Calculated properties

Pd4Se in P-421c | r2SCAN | pressure dependence ∂ν_i/∂P of the highest-frequency vibration 3.2 cm-1/GPa | Grüneisen parameter γ_i of the highest-wavenumber mode 2.22 | minimum mode Grüneisen parameter γ_min (ω ≥ 50 cm-1) 1.3 | elastic bulk modulus 149 GPa